At the r2SCAN+U level, Ca$_2$CoHfO$_6$ (space group P2$_1$/c) shows a shear modulus G of 94.0 GPa, a Young's modulus of 241 GPa, a Poisson coefficient of 0.28, a density of 6.07 g/cc, a modulus of hydrostatic compression of 182 GPa and an elastic anisotropy (universal index) of 0.07.